Formula  Space group  Case  Functional  Eg of the adopted band structure in HSE06 with spin-orbit interaction [eV]
monoclinic ordered Mg₀.₇₅Hg₀.₂₅As₄  C2  temperature: 300, bands: hse06, carriers: holes, doping: 19  r2SCAN's bands fitted to HSE06's (with spin-orbit coupling)  0.78
monoclinic ordered Ta₀.₅Nb₀.₅O₂  C2/m  -  r2SCAN's bands fitted to HSE06's (with spin-orbit coupling)  0.84
tetragonal CuZn₂AlS₄  I4̄2m  -  r2SCAN's bands fitted to HSE06's (with spin-orbit coupling)  3.08
hexagonal CaIn₂P₂  P6₃/mmc  temperature: 600, bands: hse06, carriers: holes, doping: 19  r2SCAN's bands fitted to HSE06's (with spin-orbit coupling)  1.16
rhombohedral Ca₃Bi₂Te₆  R3̄m  -  r2SCAN's bands fitted to HSE06's (with spin-orbit coupling)  0.27
monoclinic BiSbTe₃  C2/m  temperature: 600, bands: hse06, carriers: electrons, doping: 19  r2SCAN's bands fitted to HSE06's (with spin-orbit coupling)  0.26